Computed values

* Cs2AgF8 in C2/m, no. 12: r2SCAN electric field gradient V_zz at Cs -9.50 ×10²¹ V/m², η of the EFG at Cs 0.60, absolute value of eQV_zz/h at the cesium nucleus 0.788 MHz, frequency of the uppermost Cs NQR line 0.162 MHz, electric field gradient V_zz at Ag 1.98 ×10²¹ V/m², η of the EFG at Ag 0.25